NaCu2MnCl6 (space group C2/c) | r2SCAN+U | magnetisation: 0.21 T | spin polarisation at Fermi level: 100 %
trigonal NaSrNpBr$_{6}$ (space group P$\bar{3}$1c) | r2SCAN+rVV10 | magnetisation: 0.15 T
tetragonal CrMn$_{2}$Ni (space group P4/mmm) | r2SCAN meta-GGA | magnetisation: 1.20 T | spin polarisation at Fermi level: -11 %
trigonal CaEu$_{3}$Nb$_{2}$O$_{9}$ (space group P$\bar{3}$m1) | r2SCAN meta-GGA | magnetisation: 1.15 T